Simulation summary

Ag3Ba6Ni (P2_1/c, No. 14) / r²SCAN / occupation n_5p per Ba atom: 6.0 / occupied Ba 5p band centre relative to E_F: -14.40 eV / occupation n_3d per Ni atom: 9.2 / occupied Ni 3d band centre relative to E_F: -1.49 eV / occupation n_4d per Ag atom: 9.9 / occupied Ag 4d band centre relative to E_F: -4.92 eV
CaHf2N4Zn (Cmcm, No. 63) / r²SCAN / occupation n_3d per Zn atom: 9.9 / barycentre of the filled part of the Zn 3d band referenced to the valence band edge E_v: -6.67 eV / occupation n_5d per Hf atom: 2.1 / barycentre of the filled part of the Hf 5d band referenced to the valence band edge E_v: -3.45 eV / occupation n_2p per N atom: 4.4 / barycentre of the filled part of the N 2p band referenced to the valence band edge E_v: -2.73 eV
Cl3ISn2 (C2/m, No. 12) / r²SCAN+rVV10 / occupation n_5s per Sn atom: 1.9 / barycentre of the filled part of the Sn 5s band referenced to the valence band edge E_v: -4.70 eV / occupation n_5p per Sn atom: 1.4 / occupation n_5p per I atom: 5.2 / barycentre of the filled part of the I 5p band referenced to the valence band edge E_v: -1.50 eV / occupation n_3p per Cl atom: 5.4
Ce3Na4PuS8 (R-3m, No. 166) / r²SCAN / occupation n_5d per Ce atom: 1.7 / occupation n_4f per Ce atom: 1.2 / barycentre of the filled part of the Ce 4f band referenced to the valence band edge E_v: -0.31 eV / occupation n_6d per Pu atom: 2.0 / occupation n_5f per Pu atom: 5.3 / barycentre of the filled part of the Pu 5f band referenced to the valence band edge E_v: -1.22 eV
BaMgAu4Sn2 (R-3m) / r²SCAN / occupation n_5p per Ba atom: 6.0 / occupied Ba 5p band centre relative to E_F: -13.81 eV / occupation n_5d per Au atom: 9.7 / occupied Au 5d band centre relative to E_F: -4.86 eV / occupation n_5s per Sn atom: 1.7 / occupied Sn 5s band centre relative to E_F: -7.36 eV
BaInIrSn (R3m, No. 160) / r²SCAN / occupation n_5p per Ba atom: 5.9 / occupied Ba 5p band centre relative to E_F: -13.78 eV / occupation n_5d per Ir atom: 8.3 / occupied Ir 5d band centre relative to E_F: -2.16 eV / occupation n_5s per In atom: 1.3 / occupied In 5s band centre relative to E_F: -5.43 eV
BaAgRu2O8 (C2/m) / r²SCAN / occupation n_2p per O atom: 4.7 / occupied O 2p band centre relative to E_F: -4.40 eV
CrSnO4 (C2/m) / r²SCAN+U / occupation n_3d per Cr atom: 3.9 / barycentre of the filled part of the Cr 3d band referenced to the valence band edge E_v: -3.14 eV / occupation n_5s per Sn atom: 0.6 / barycentre of the filled part of the Sn 5s band referenced to the valence band edge E_v: -7.15 eV / occupation n_5p per Sn atom: 0.8 / barycentre of the filled part of the Sn 5p band referenced to the valence band edge E_v: -4.64 eV
CaO2SSn (P4mm, No. 99) / r²SCAN / occupation n_5s per Sn atom: 0.8 / barycentre of the filled part of the Sn 5s band referenced to the valence band edge E_v: -6.89 eV / occupation n_5p per Sn atom: 1.2 / barycentre of the filled part of the Sn 5p band referenced to the valence band edge E_v: -4.58 eV / occupation n_2p per O atom: 5.1 / barycentre of the filled part of the O 2p band referenced to the valence band edge E_v: -2.53 eV
BaBi2Rh2 (P2_1/m, No. 11) / r²SCAN+rVV10 / occupation n_6p per Bi atom: 3.5 / occupied Bi 6p band centre relative to E_F: -3.21 eV
Pt2SbTe3 (P-3m1) / r²SCAN+rVV10 / occupation n_5d per Pt atom: 8.8 / occupied Pt 5d band centre relative to E_F: -4.07 eV / occupation n_5s per Sb atom: 1.8 / occupied Sb 5s band centre relative to E_F: -9.15 eV / occupation n_5p per Sb atom: 3.3 / occupied Sb 5p band centre relative to E_F: -3.12 eV
Co2O24P6V3W (P1, No. 1) / r²SCAN+U / occupation n_3d per Co atom: 7.1 / barycentre of the filled part of the Co 3d band referenced to the valence band edge E_v: -4.37 eV / occupation n_3d per V atom: 3.0 / barycentre of the filled part of the V 3d band referenced to the valence band edge E_v: -2.43 eV / occupation n_5d per W atom: 3.3 / barycentre of the filled part of the W 5d band referenced to the valence band edge E_v: -6.03 eV